Computed values

| Compound | Symmetry | Method | Electron effective mass [m_e] |
|---|---|---|---|
| Sr2Pb2CuFeO6 | Pnc2 | r²SCAN+U | 1.40 |